Simulation summary

Calculations on ZnPdO3 (R-3, rhombohedral) (temperature: 300 K) with DFT (r2SCAN) yield a force from third-order IFCs as % of that from second-order IFCs at classical thermal displacements of 14, a 100 × τ_4ph⁻¹/τ_total⁻¹ for heat-carrying modes of 10 and a coherences' conductivity κC as a percentage of total lattice thermal conductivity of 2.
With DFT (r2SCAN), we obtain for BiRuTe (P21/c, monoclinic) a mass density of 10.26 g/cc, an E_hull (compound itself excluded from the hull) of -20 meV/atom and an E_coh of 3.84 eV atom⁻¹.
With r2SCAN+rVV10, we obtain for a self-trapped electron in Sr4As2O (I4/mmm) (remark: no self-trapped carrier was found) a trapping energy of 0.00 eV.
Calculations on La4Pt3Si (Pmm2) with DFT (r2SCAN) yield a R(450 nm) of 43 %, a R(550 nm) of 46 %, a R(633 nm) of 49 % and a R(650 nm) of 51 %.
Calculations on TiGeO4 (Cmmm) with hybrid DFT (HSE06) yield a theoretical minimum vertical gap between the valence and conduction bands of 2.97 eV, a theoretical band gap with SOC of 2.97 eV, a mass density of 5.20 g/cc and an E_hull (compound itself excluded from the hull) of 24 meV/atom.
Calculations on Ti4CuNi (P4/mmm, tetragonal) with hybrid DFT (HSE06) (remark: without LO-TO splitting) yield an ω_max(Γ) of 325 1/cm.
With DFT (r2SCAN), we obtain for Ag5IF4 (C2/m, monoclinic) an electron effective mass of 0.28 mₑ.
With BEEF-vdW, we obtain for Fe5Cd (Cmmm, orthorhombic) a density of electronic states g(E) within roughly 0.2 eV on either side of the Fermi level of 0.694 states/eV per atom, a spin polarisation of the electronic states near the Fermi level of -31.08 % and a max. atomic spin moment ms of 2.511 Bohr magnetons.